At the r²SCAN level, Ca<sub>5</sub>PdO<sub>6</sub> [C2/m, no. 12] shows a Néel temperature T<sub>N</sub> of 6.5 K, a mean-field ordering temperature of 13 K, a paramagnetic Curie–Weiss temperature of -10 K, a magnon bandwidth W of 3.6 meV, a spin-wave velocity along the fastest direction of 3.1 km s⁻¹ and a magnon velocity (minimum) of 0.52 km s⁻¹.

According to HSE, NiCo2Mn3(PO4)6 [P1] has a max. abs. magnetic moment per Co atom (within atomic spheres) of 2.69 μ_B, a max. abs. magnetic moment per Mn atom (within atomic spheres) of 2.58 μ_B and a max. abs. magnetic moment per Ni atom (within atomic spheres) of 1.73 μ_B.

At the r²SCAN level, BaSr2Pd9 [R-3m] shows an Im ε<sub>inter</sub> at ħω = 3 eV of 11 and an Im ε<sub>inter</sub> at ħω = 5 eV of 5.6.

At the r²SCAN level, Ca<sub>3</sub>CeNp<sub>2</sub>P<sub>6</sub> [C2/m, no. 12] shows a Ce magnetic moment of -0.04 μ_B and a Np magnetic moment of 3.18 μ_B.

At the r²SCAN level, LaNiRhSnAs [P4/nmm, no. 129] shows a d<sub>NN</sub>(Ni–As) of 2.40 Å, a d<sub>NN</sub>(Ni–Sn) of 2.60 Å, a d<sub>NN</sub>(Rh–Sn) of 2.63 Å and a d<sub>NN</sub>(La–As) of 3.19 Å.

According to r²SCAN, Zr<sub>2</sub>TiN<sub>3</sub> [Immm, no. 71] has a shear modulus μ of 162 GPa and a modulus of elasticity of 405 GPa.

At the r²SCAN level, Cs2Pb2Si2O7 [P-3m1] shows an electron density-of-states effective mass of 1.1 m_e, an effective DOS N<sub>c</sub> (T = 300 K) of 2.9e+19 per cm³, an energy offset of the second conduction band from the first of 1.70 eV, a hole mass of 5.9 m_e, a density of states effective mass of holes of 16 m_e and an effective density of states in the valence band at 300 K of 1.6e+21 per cm³.

At the GGA-PBEsol level, NiP<sub>2</sub>O<sub>6</sub> [C2/m, no. 12] (in the NiV<sub>2</sub>O<sub>6</sub> lattice) (remark: without LO-TO splitting) shows a highest Γ-point phonon frequency of 1200 cm^-1.

According to HSE, the La<sub>i</sub> defect in BaLa<sub>2</sub>O<sub>4</sub> [Fd-3m, no. 227] has a triple donor level (+3/+2) above E<sub>v</sub> of 4.14 eV and a triple donor level (+3/+2) below E<sub>c</sub> of 0.69 eV.

According to HSE, Mg<sub>6</sub>NiMnO<sub>8</sub> [P4/mmm, no. 123] has a max. abs. magnetic moment per Mn atom (within atomic spheres) of 4.16 μ_B and a max. abs. magnetic moment per Ni atom (within atomic spheres) of 1.69 μ_B.

At the r2SCAN+rVV10 level, TlSrBr<sub>3</sub> [R3c, no. 161] shows a hole conductivity effective mass (directional harmonic mean) of 2.427 m_e.

According to r²SCAN, Ca<sub>2</sub>TaCrC<sub>2</sub>N<sub>2</sub> [P6<sub>3</sub>/mmc, no. 194] has a magnetization M of 0.00 μ_B/atom.